DFT results

| compound | symmetry | system | functional | remark | result |
|---|---|---|---|---|---|
| Mo3 Se4 Ta1 Te4 | Pm, No. 6 | - | r2SCAN+rVV10 | - | theoretical E_gap 0.00 eV |
| In3 Ti1 Zr12 | P4/mmm, No. 123 | - | r2SCAN meta-GGA | - | unscreened Drude plasma frequency ħω_p 2.67 eV; smallest principal Drude plasma energy ħω_p 2.38 eV; lowest-energy plasmon 15.92 eV; localised surface plasmon Q factor (−ε_1/ε_2) for 633 nm light 0.20; α_s (opaque sample) 38 %; visible light transmittance of a 10 nm film 22 % |
| Ba2 S4 Ti1 | P21/m, No. 11 | Al-for-Ti substitution (Al_{Ti}) | r2SCAN+rVV10 with HSE06 band edges | - | acceptor level (0/−) above E_v 1.16 eV; acceptor level (0/−) below E_c 2.15 eV |
| Ag3 Zn4 | I4/mmm, No. 139 | - | r2SCAN meta-GGA | - | mean atoms-in-molecules (AIM) charge on Ag -0.16 e; mean atoms-in-molecules (AIM) charge on Zn 0.12 e |
| Y4MgRu3 | P4/mmm | - | r2SCAN meta-GGA | - | cell volume per atom 21.0 Å³/atom |
| Al1 Hf1 Ru2 | Fm-3m, No. 225 | - | r2SCAN meta-GGA | - | Ru–Al nearest-neighbor distance 2.70 Å; Ru–Hf nearest-neighbor distance 2.70 Å |
| O2 V1 Zn1 | R-3m, No. 166 | (0001) face | r2SCAN meta-GGA | may be polar | specific surface energy 0.01 J/m^2 |
| Ga1 Pt6 Y2 | C2/m, No. 12 | - | r2SCAN meta-GGA | - | 400–700 nm absorption cross section per volume of a sphere in water in the small-particle limit 14 μm²/μm³; 700–1350 nm absorption cross section per volume of a sphere in water in the small-particle limit 4.1 μm²/μm³ |
| P2 Pd8 Sr1 | C2/m, No. 12 | - | r2SCAN meta-GGA | - | bulk modulus B 140 GPa |
| InBiO4 | Cmmm | -0.75% biaxial strain in the (001) plane | SevenNet-l3i5 (machine-learned potential) | - | min. optical phonon freq. at Γ (imag. as negative) 70.98 cm⁻¹ |
| HfZrO4 | Cmmm | Hf 4f7/2 core level | HSE06 hybrid DFT | - | core-level binding energy referenced to the VBM 13.71 eV |
| B2 Ba2 Ca1 Pt7 | R-3m, No. 166 | - | r2SCAN meta-GGA | - | number of electrons in occupied 5p states per Ba atom 6.0; centre of gravity of the occupied Ba 5p states with respect to the Fermi energy -13.51 eV; number of electrons in occupied 5d states per Pt atom 9.1; centre of gravity of the occupied Pt 5d states with respect to the Fermi energy -3.54 eV; number of electrons in occupied 2p states per B atom 2.6; centre of gravity of the occupied B 2p states with respect to the Fermi energy -5.38 eV |
| In2 Mg7 | P-31m, No. 162 | - | r2SCAN meta-GGA | - | mass per unit volume 3.24 g/cm^3; energy relative to competing phases 51 meV per atom; cohesive energy (E_coh) 1.91 eV/atom; DOS at E_F 0.33 per eV per atom |
| P63/mmc Co(0001) on Pm-3n V3Si(111) | - | - | r2SCAN+rVV10 | - | interfacial work of separation 4.41 J/m^2; shortest interatomic distance across the interface 2.34 Å; work function difference (film minus the substrate) 0.91 eV |
| Ac2 As1 H2 I1 | P-3m1, No. 164 | - | r2SCAN meta-GGA | - | convex hull distance ΔE_hull 0.0 meV per atom; cohesive energy (E_coh) 3.98 eV/atom; mass per unit volume 7.35 g/cm^3; energy of formation including the spin-orbit interaction -1.333 eV/atom |
| BaAu3In4 | P4/mmm | - | r2SCAN meta-GGA | - | mean atoms-in-molecules (AIM) charge on Ba 1.35 e; mean atoms-in-molecules (AIM) charge on Au -1.05 e; mean atoms-in-molecules (AIM) charge on In 0.45 e |